Calculated properties

1. Ti6SnSb in Pm-3: r2SCAN N(EF) 1.01 per eV per atom
2. cubic Ba2Mg6CuZn in Fm-3m: r2SCAN N(EF) 0.32 per eV per atom